First-principles data

Formula; Symmetry; Functional; Result
Fe-Co compound FeCo6; I4/mmm, #139; r²SCAN+SOC; "magnetocrystalline anisotropy constant -0.28 MJ/m³; MAE -0.019 meV per magnetic atom; spin magnetization 2.15 T"
lanthanum manganese silver carbide La2MnAgC; P4/mmm, #123; r²SCAN+SOC; "magnetocrystalline anisotropy constant 0.24 MJ/m³; MAE 0.17 meV per magnetic atom"
Ti-Co-Ir compound Ti2CoIr9; P4/mmm, #123; r²SCAN+SOC; "magnetocrystalline anisotropy constant 3.02 MJ/m³; MAE 3.2 meV per magnetic atom"
Fe-Rh compound FeRh5; Cmmm, #65; r²SCAN+SOC; "magnetocrystalline anisotropy constant 0.72 MJ/m³; MAE 0.37 meV per magnetic atom"
Hf-Fe-Pd compound HfFe2Pd9; P4/mmm, #123; r²SCAN+SOC; "magnetocrystalline anisotropy constant -0.15 MJ/m³; MAE -0.082 meV per magnetic atom; spin magnetization 0.59 T"
Hf-Nb-Mn compound Hf3NbMn4; Pmmm, #47; r²SCAN+SOC; "magnetocrystalline anisotropy constant 2.79 MJ/m³; MAE 0.58 meV per magnetic atom; μ₀H_a 13 T; magnetic hardness parameter √(K/(μ₀M_s²)) 3.56; theoretical maximum energy product 55 kJ/m³; spin magnetization 0.53 T"
Fe-Ni-Rh compound FeNiRh2; I-4m2, #119; r²SCAN+SOC; "magnetocrystalline anisotropy constant -0.86 MJ/m³; MAE -0.14 meV per magnetic atom; spin magnetization 1.21 T"
Mn-Rh-Pt compound Mn2RhPt9; P4/mmm, #123; r²SCAN+SOC; "magnetocrystalline anisotropy constant 6.71 MJ/m³; MAE 3.8 meV per magnetic atom"
Sc2Co12P7; P-6; r²SCAN+SOC; "magnetocrystalline anisotropy constant 0.20 MJ/m³; MAE 0.098 meV per magnetic atom; μ₀H_a 1.7 T; magnetic hardness parameter √(K/(μ₀M_s²)) 1.66; theoretical maximum energy product 18 kJ/m³; spin magnetization 0.30 T"
barium lanthanum manganese sulfide BaLa2MnS5; I4/mcm, #140; r²SCAN+SOC; "magnetocrystalline anisotropy constant 0.068 MJ/m³; MAE 0.095 meV per magnetic atom"
Mn2YLaSi2C; Cm, #8; r²SCAN+SOC; "magnetocrystalline anisotropy constant 0.095 MJ/m³; MAE 0.037 meV per magnetic atom"
Cd2MnBr6; P-31m; r²SCAN+SOC; "magnetocrystalline anisotropy constant 0.0077 MJ/m³; MAE 0.012 meV per magnetic atom"